DFT results

| Formula | Symmetry | Case | Method | Remark | Result |
|---|---|---|---|---|---|
| Ba4PtO6 | R-3c | - | DFT-HSE06 | - | high-frequency dielectric constant ε∞ 4.26; refr. index 2.06; birefringence magnitude 0.049; sub-bandgap reflectance 0.121; clamped-ion polarisability 23.9 Å³ per formula unit |
| Au2YSi2 | #139 | - | PBEsol with spin–orbit coupling | - | superconducting gap Δ 0.025 meV; London length λL 48 nm; coherence length 4700 nm; electronic specific heat coefficient γ including electron-phonon enhancement 4.4 mJ/(K² mol of formula units); density of states at the Fermi level for both spins 0.27 per eV per atom; free-carrier plasma frequency 4.8 eV |
| iron monouranate (FeUO4) | #60 | (010) surface plane | DFT-r2SCAN | - | surface energy σ 1.14 J m-2 |
| Al13Os4 | #12 | - | DFT-r2SCAN | - | ΔHf -0.50 eV per atom |
| Pt2Sr3 | #148 | - | r2SCAN+rVV10 | - | ΔHf -0.77 eV per atom |
| LaRu1.5Pt0.5 | Fd-3m | random alloy | DFT-r2SCAN | - | mean nearest-neighbour Ru–Ru distance 2.71 angstrom; mean separation between nearest-neighbor ruthenium and platinum atoms 2.77 angstrom; mean nearest-neighbour Pt–Pt distance 2.76 angstrom |
| film of MnPt(110) on LuPd(111) | - | - | r2SCAN+rVV10 | - | W_sep 3.13 J m-2; shortest nearest-neighbor distance across the interface 2.56 angstrom; Φ(film) − Φ(substrate) 0.55 eV |
| CuAgO | #11 | - | DFT-r2SCAN | - | mean first-shell distance at the Ag site 2.737 angstrom |
| Cu4PdTi | #216 | - | DFT-r2SCAN | metallic, and in good metals electrons carry most of the heat | Pugh's ratio B/G 2.44; longitudinal elastic wave velocity (vl) 5.47 km/s; transverse sound velocity 2.82 km/s; vm 3.16 km/s; Debye temperature TD 402 K; minimum lattice contribution to the thermal conductivity 1.1 W m⁻¹ K⁻¹ |
| IrMnGe | #189 | - | DFT-r2SCAN | metallic, and in good metals electrons carry most of the heat | Pugh's ratio B/G 2.45; longitudinal elastic wave velocity (vl) 4.82 km/s; transverse sound velocity 2.48 km/s; vm 2.78 km/s; Debye temperature TD 335 K; minimum lattice contribution to the thermal conductivity 0.89 W m⁻¹ K⁻¹ |
| NpCoPb2O8 | #65 | - | r2SCAN+U | - | number of 6d electrons per neptunium atom in filled states 1.6; centroid of the occupied Np 6d PDOS (E_VBM = 0) -3.69 eV; number of 5f electrons per neptunium atom in filled states 3.5; centroid of the occupied Np 5f PDOS (E_VBM = 0) -1.76 eV; number of 2p electrons per oxygen atom in filled states 4.8; centroid of the occupied O 2p PDOS (E_VBM = 0) -2.53 eV |
| CuInTe2(001)/InGaSb2(001) [zincblende (100)] heterojunction, lattice match 3 | - | - | r2SCAN+rVV10 with HSE06 band edges | not checked against measurements | valence band step from the substrate to the film -0.12 eV; conduction band step from the substrate to the film 0.60 eV |
| Sn2Na5 | #166 | - | DFT-r2SCAN | - | Fermi-level density of states 0.25 per eV per atom |
| ordered Zr0.75Ti0.25Zn | #123 | - | DFT-r2SCAN | - | incompressibility 113 GPa |
| Mo3Co4Ni5 | P4/mmm | -2.25% uniaxial strain along [110] | EAM (force field) | doubtful | mean atomic volume 12.0 Å³/atom |
| melt-quenched amorphous Se0.57S0.3Ge0.13 | - | - | r2SCAN+rVV10 | a learned potential made the glass; this method failed its lab check; its conductivities tend to be low | diffuson thermal conductivity (Allen-Feldman) at room temperature 0.126 W m⁻¹ K⁻¹; thermal diffusivity coefficient at room temperature 0.0975 mm²/s |
| Fe5Nb2SiB2 | #127 | - | DFT-r2SCAN | - | N_4d(EF) of Nb in states/(eV·Nb atom) 0.27; N_3d(EF) of Fe in states/(eV·Fe atom) 0.42; N_3p(EF) of Si in states/(eV·Si atom) 0.045; N_2p(EF) of B in states/(eV·B atom) 0.059 |
| diamond-cubic Ge | Fd-3m | In on Ge's site next to Si on Ge's site | DFT-HSE06 | - | total magnetic moment in charge state -1 0 μ_B |
| Ag3Sb2F18 | #14 | - | r2SCAN+rVV10 | - | largest sphere-integrated spin magnetic moment 0.52 μ_B; average spin splitting within 1 eV below the valence band maximum 0.005 eV; splitting between spin-up and spin-down bands averaged over the bottom 1 eV of empty states 0.006 eV |
| Y3P2Te | #164 | - | DFT-r2SCAN | - | ⟨q_Bader⟩(Y) 1.79 e; ⟨q_Bader⟩(P) -2.00 e; ⟨q_Bader⟩(Te) -1.38 e |
| Ga10PtSr2 | #139 | - | DFT-r2SCAN | - | reflectance dip wavelength 730 nm; dip reflectivity R_dip 54 % |
| FrFeP | C2/m | - | r2SCAN+rVV10 | - | ΔHf -0.39 eV per atom |
| Ba2NdCu2NbO8 | P4/mmm | - | DFT-r2SCAN | - | modulus of rigidity 78.6 GPa; Young's modulus 198 GPa; Poisson coefficient 0.26; ρ 6.77 g cm⁻³; bulk modulus −V(∂P/∂V) 130 GPa; elastic anisotropy (universal index) 0.54 |
| Al2Ni3V | #123 | - | DFT-r2SCAN | - | abs. cross section per particle volume (small sphere in water, 400–700 nm) 15 μm²/μm³; abs. cross section per particle volume (small sphere in water, 700–1350 nm) 6.9 μm²/μm³ |